compound & space group & method & predicted Ce³⁺ 5d level position below the host CBM [eV] \\
\hline
tetragonal La6Sc4Al5BO24 & I-4c2 & r2SCAN+U, at the ground state's structure & 0.38 \\